Computed values

pyrochlore-type In₂Si₂O₇ was studied in r2SCAN, where its average linear thermal expansion coefficient at 100 K equals 3.5 10⁻⁶/K, its average linear thermal expansion coefficient at 200 K equals 5.9 10⁻⁶/K, its average linear thermal expansion coefficient at room temperature equals 7.5 10⁻⁶/K, its average linear thermal expansion coefficient at 400 K equals 8.4 10⁻⁶/K, its average linear thermal expansion coefficient at 500 K equals 8.9 10⁻⁶/K and its average linear thermal expansion coefficient at 700 K equals 9.5 10⁻⁶/K.
Ga₆Fe₆Sc [#71] was studied in r2SCAN, where its average linear thermal expansion coefficient at 100 K equals 8.0 10⁻⁶/K, its average linear thermal expansion coefficient at 200 K equals 12.2 10⁻⁶/K, its average linear thermal expansion coefficient at room temperature equals 13.5 10⁻⁶/K, its average linear thermal expansion coefficient at 400 K equals 14.0 10⁻⁶/K, its average linear thermal expansion coefficient at 500 K equals 14.2 10⁻⁶/K and its average linear thermal expansion coefficient at 700 K equals 14.5 10⁻⁶/K.
ordered GaAs₀.₈₇₅P₀.₁₂₅ [#216] was studied in r2SCAN, where its average linear thermal expansion coefficient at 1000 K equals 7.1 10⁻⁶/K and its average linear thermal expansion coefficient at 1300 K equals 7.2 10⁻⁶/K.
ZnSe₂O₅ [#60] was studied in r2SCAN, where its average linear thermal expansion coefficient at 100 K equals 5.7 10⁻⁶/K, its average linear thermal expansion coefficient at 200 K equals 9.0 10⁻⁶/K, its average linear thermal expansion coefficient at room temperature equals 10.5 10⁻⁶/K, its average linear thermal expansion coefficient at 400 K equals 11.3 10⁻⁶/K, its average linear thermal expansion coefficient at 500 K equals 11.7 10⁻⁶/K and its average linear thermal expansion coefficient at 700 K equals 12.1 10⁻⁶/K.